First-principles data

| compound | symmetry | system | theory | remark | result |
|---|---|---|---|---|---|
| CrMnRh₆ | P4/mmm | - | r2SCAN | - | energy above hull 7 meV/atom; cohesive energy 5.10 eV/atom; states at Fermi level 1.07 per eV per atom; unenhanced Sommerfeld coefficient 20.16 mJ/(mol K²); density 11.02 g/cm³ |
| ZrTiV2Mo4N8 | C2/m | - | PBEsol+DMFT | - | electronic heat capacity coefficient γ 22.96 mJ/(mol K²) |
| BaP | P-62m | - | r2SCAN+rVV10 | - | vibrational entropy (50 K) 11.6 J/(mol K); vibrational entropy (100 K) 31.0 J/(mol K); vibrational entropy (200 K) 59.0 J/(mol K); vibrational entropy (298 K) 77.4 J/(mol K); vibrational entropy (600 K) 111.2 J/(mol K); vibrational entropy (1000 K) 136.4 J/(mol K) |
| B₂N₃Ni₂Y₃ | I4/mmm | - | r2SCAN | - | energy above hull 0.0 meV/atom; cohesive energy 6.21 eV/atom; states at Fermi level 0.26 per eV per atom; unenhanced Sommerfeld coefficient 6.1 mJ/(mol K²); density 6.18 g/cm³ |
| AuBa₂Se | Pmmn | - | r2SCAN+rVV10 | - | vibrational entropy (50 K) 46.4 J/(mol K); vibrational entropy (100 K) 100.8 J/(mol K); vibrational entropy (200 K) 165.6 J/(mol K); vibrational entropy (298 K) 204.4 J/(mol K); vibrational entropy (600 K) 274.0 J/(mol K); vibrational entropy (1000 K) 324.8 J/(mol K) |
| Mn₂O₃Sr | Immm | element: O | harmonic phonons (r2SCAN+U, with PBEsol+U's Born charges) | - | ratio of the lowest phonon gap's upper edge to its lower (1 if there is no gap) by r2SCAN+U 1.06; zero-point energy by r2SCAN+U 48.8 meV per atom; vibrational entropy at 298 K by r2SCAN+U 149.4 J/(mol K); harmonic heat capacity at 298 K by r2SCAN+U 128.4 J/(mol K); mean frequency of O's phonons by r2SCAN+U 348 cm⁻¹; mean force constant of O by r2SCAN+U 130 N/m |
| B4P2AsSb | P-4m2 | - | PET-OMAD-S (machine-learned potential) | - | entropy at 298.15 K 118.40 J/(mol K) |
| FeO₈RbTc₂ | P-3m1 | - | r2SCAN+U | - | energy above hull 94 meV/atom; states at Fermi level 0.29 per eV per atom; unenhanced Sommerfeld coefficient 8.0 mJ/(mol K²); density 3.66 g/cm³ |
| Ba₄Sr₅ | I4/mmm | - | r2SCAN | - | energy above hull 19 meV/atom; cohesive energy 1.90 eV/atom; states at Fermi level 1.10 per eV per atom; unenhanced Sommerfeld coefficient 23.40 mJ/(mol K²); density 2.95 g/cm³ |
| Cu₂FeIn₂PdZr₂ | P-4m2 | - | r2SCAN | - | energy above hull 54 meV/atom; cohesive energy 4.44 eV/atom; states at Fermi level 0.48 per eV per atom; unenhanced Sommerfeld coefficient 9.12 mJ/(mol K²); density 8.70 g/cm³ |
| amorphous C66H26Si8 at 2.274 g/cm³ | - | - | r2SCAN+rVV10 | a learned potential made the glass | vibrational entropy at 300 K 0.717 k_B per atom; zero-point energy 193 meV/atom |
| Al₃Ca₂GaZn₄ | P-4m2 | - | r2SCAN | - | energy above hull 59 meV/atom; cohesive energy 2.67 eV/atom; states at Fermi level 0.34 per eV per atom; unenhanced Sommerfeld coefficient 8.1 mJ/(mol K²); density 4.28 g/cm³ |